Computed values

Formula; Space group; Functional; Remark; Result
C12H17FN2O3; P-1, No. 2; r2SCAN+rVV10 shifted to the HSE06 gap; -; "static refractive index n(0) 1.67; optical permittivity ε_opt 2.77; n at 589 nm 1.70; long-wavelength birefringence 0.285; birefringence Δn at 589 nm 0.333; Abbe no. 26"
Ra2NpCmO6; C2/m; r2SCAN shifted to the HSE06 gap; -; "static refractive index n(0) 2.06; optical permittivity ε_opt 4.23; n at 589 nm 2.11; long-wavelength birefringence 0.057; birefringence Δn at 589 nm 0.074; Abbe no. 26"
BiRu2O6; P-31m, No. 162; r2SCAN shifted to the HSE06 gap; -; "static refractive index n(0) 4.52; optical permittivity ε_opt 20.4; n at 589 nm 2.19; long-wavelength birefringence 1.646; birefringence Δn at 589 nm 0.449; E_onset (direct absorption, α = 1/μm) 0.69 eV"
Rb2NdErTe4; P2/m, No. 10; r2SCAN+rVV10 shifted to the HSE06 gap; -; "static refractive index n(0) 2.48; optical permittivity ε_opt 6.17; n at 589 nm 2.81; long-wavelength birefringence 0.166; birefringence Δn at 589 nm 0.314; E_onset (direct absorption, α = 1/μm) 2.64 eV"
Zn2Co3O8; P-1, No. 2; r2SCAN+U shifted to the HSE06 gap; -; "static refractive index n(0) 2.73; optical permittivity ε_opt 7.46; n at 589 nm 3.22; long-wavelength birefringence 0.387; birefringence Δn at 589 nm 0.696; E_onset (direct absorption, α = 1/μm) 2.17 eV"
pyrochlore Pr2Ru2O7; -; r2SCAN shifted to the HSE06 gap; 4f levels left out; "static refractive index n(0) 2.65; optical permittivity ε_opt 7.00; n at 589 nm 3.16; E_onset (direct absorption, α = 1/μm) 1.72 eV; calculated E_onset − Eg 0.17 eV; E_onset (direct absorption, α = 10/μm) 1.99 eV"
glaserite-type Cs1.5Na0.5MoO4; -; r2SCAN shifted to the HSE06 gap; -; "static refractive index n(0) 1.78; optical permittivity ε_opt 3.17; n at 589 nm 1.81; long-wavelength birefringence 0.027; birefringence Δn at 589 nm 0.028; Abbe no. 37"
ordered Hg0.25Cd0.75Cl2; R-3m, No. 166; r2SCAN+rVV10 shifted to the HSE06 gap; -; "static refractive index n(0) 1.89; optical permittivity ε_opt 3.57; n at 589 nm 1.93; long-wavelength birefringence 0.046; birefringence Δn at 589 nm 0.048; Abbe no. 32"
SrGeSe3; C2/m; r2SCAN+rVV10 shifted to the HSE06 gap; -; "static refractive index n(0) 2.56; optical permittivity ε_opt 6.55; n at 589 nm 2.85; long-wavelength birefringence 0.271; birefringence Δn at 589 nm 0.371; E_onset (direct absorption, α = 1/μm) 2.39 eV"
C9H3BCl4F2N2; P-1, No. 2; r2SCAN+rVV10 shifted to the HSE06 gap; -; "static refractive index n(0) 2.04; optical permittivity ε_opt 4.14; long-wavelength birefringence 0.969; birefringence Δn at 589 nm 3.001; E_onset (direct absorption, α = 1/μm) 2.07 eV"
Ba7Bi(BO3)6; R-3, No. 148; r2SCAN shifted to the HSE06 gap; -; "static refractive index n(0) 1.92; optical permittivity ε_opt 3.69; n at 589 nm 1.76; long-wavelength birefringence 0.035"
C4H2CoN2O5S; P2_1, No. 4; r2SCAN+rVV10 shifted to the HSE06 gap; -; "static refractive index n(0) 1.87; optical permittivity ε_opt 3.48; n at 589 nm 1.93; long-wavelength birefringence 0.203; birefringence Δn at 589 nm 0.249; Abbe no. 17"